DFT results

1. AgMgGaTe₃ (C222₁): r2SCAN+rVV10 shear modulus μ 15 GPa, Young's modulus 41 GPa
2. Ru₅Si (P6̄2m): r2SCAN shear modulus μ 102 GPa, Young's modulus 276 GPa